orthorhombic BaMgGeS4 (space group Fdd2, No. 43) / r2SCAN+rVV10 / energy above hull: 10 meV/atom / cohesive energy: 4.36 eV/atom / density: 3.32 g/cm³
tetragonal AgBO2 (space group I-42d, No. 122) / r2SCAN meta-GGA / energy above hull: 133 meV/atom / cohesive energy: 5.24 eV/atom / density: 6.79 g/cm³
triclinic C16H16FN3O4 (space group P-1, No. 2) / r2SCAN+rVV10 / energy above hull: 256 meV/atom / cohesive energy: 4.95 eV/atom / density: 1.55 g/cm³
Li3Cr4O8 (space group R-3m) / r2SCAN+U / energy above hull: 40 meV/atom / density: 4.24 g/cm³